Q: What does r²SCAN give for Ti7TaC8 in Fm-3m?
A: The mean linear thermal expansion (100 K) is 1.7 ppm/K, the mean linear thermal expansion (200 K) is 4.3 ppm/K, the mean linear thermal expansion (300 K) is 5.9 ppm/K, the mean linear thermal expansion (400 K) is 6.7 ppm/K, the mean linear thermal expansion (500 K) is 7.2 ppm/K and the mean linear thermal expansion (700 K) is 7.6 ppm/K.

Q: What does r²SCAN give for the calcium ruthenium oxide Ca2Ru2O7 in Fd-3m?
A: The mean linear thermal expansion (1000 K) is 9.1 ppm/K and the mean linear thermal expansion (1300 K) is 9.2 ppm/K.

Q: What does r²SCAN give for the titanium aluminum carbide Ti5Al2C3 in R-3m?
A: The mean linear thermal expansion (100 K) is 2.4 ppm/K, the mean linear thermal expansion (200 K) is 5.2 ppm/K, the mean linear thermal expansion (300 K) is 6.6 ppm/K, the mean linear thermal expansion (400 K) is 7.3 ppm/K, the mean linear thermal expansion (500 K) is 7.7 ppm/K and the mean linear thermal expansion (700 K) is 8.0 ppm/K.